Calculated properties

## LuMgNi₂ [Fm-3m, cubic]
DFT (r2SCAN) results
volume of the unit cell (16 atoms): 253.3 Å³